Computed values

r2SCAN gives the Ti 2p core level of Ba2TiO4 in P21/c (reference: titanium, in space group 194) a binding energy from the valence band top of 453.92 eV, a binding energy shift of 0.12 eV, an initial state part of the shift of -2.33 eV and a screening part of the shift of 2.45 eV.